{"compound": "Ge2ZrTiO6", "space_group": "I4mm", "method": "r2SCAN", "unit cell volume [Å³]": 269.1, "number of atoms in the cell": 20}
{"compound": "Ta2Se", "space_group": "C2/m", "method": "r2SCAN", "unit cell volume [Å³]": 443.5, "number of formula units Z": 8}